DFT results

## C17H21NO (space group P-1)
r²SCAN+rVV10 results
electron effective mass for density of states calculations: 3.2 mₑ
effective conduction band density of states (300 K): 1.4e+20 cm⁻³
energy offset of the second conduction band from the first: 0.03 eV
hole mass: 3.3 mₑ
DOS effective mass m*_DOS (holes): 4.4 mₑ
valence-band effective DOS at room temperature: 2.3e+20 cm⁻³

## a-Y0.8Ga0.2O0.91N0.39/4H-SiC insulator-semiconductor interface
r²SCAN results
remark: a learned potential made the glass
dielectric film density: 5.003 g/cm^3
insulator ε∞: 4.479